Computed values

formula, theory, remark, φBn [eV], φBp [eV]
I4/mmm Hf3Te2(001) on Pbcm TlF(100), r2SCAN+rVV10 with HSE06 band edges, this method failed a lab check: a barrier's change between two metals on one substrate, 1.55, 1.94